With DFT-HSE06, we obtain for U 4f7/2 in C2H3O7PU (P21/c) a binding energy with respect to the top of the valence band of 376.83 eV.
With r2SCAN+U, we obtain for Co 2p3/2 in Sr2CoMoO6 (C2/m) a binding energy with respect to the top of the valence band of 780.45 eV.
Calculations on Ta 4f in Ta2W2O11 (R-3m) (reference: tantalum, in space group 229) with DFT-r2SCAN yield a binding energy with respect to the top of the valence band of 23.62 eV, a core-level ΔEb of 2.02 eV, an initial-state contribution to the core-level shift of 0.10 eV and a final-state contribution to the core-level shift of 1.92 eV.
With DFT-r2SCAN, we obtain for O 1s in grossite CaAl4O7 (reference: IrO2, in space group 136) a binding energy with respect to the top of the valence band of 529.05 eV, a core-level ΔEb of -0.95 eV, an initial-state contribution to the core-level shift of -3.80 eV and a final-state contribution to the core-level shift of 2.85 eV.
With DFT-HSE06, we obtain for the Te 3d5/2 core level of beta-As2Te3 (R-3m) a binding energy with respect to the top of the valence band of 569.29 eV.
With r2SCAN+U, we obtain for P 2p3/2 in Fe2P2O7 (P-1) a binding energy with respect to the top of the valence band of 134.86 eV.
With DFT-r2SCAN, we obtain for the N 1s core level of La(CN2)F (Cmcm) (reference: TiN, in space group 225) a binding energy with respect to the top of the valence band of 396.40 eV, a core-level ΔEb of -0.77 eV, an initial-state contribution to the core-level shift of -2.47 eV and a final-state contribution to the core-level shift of 1.71 eV.
With DFT-HSE06, we obtain for In 3d5/2 in In2TeS2 (I41md) a binding energy with respect to the top of the valence band of 441.21 eV.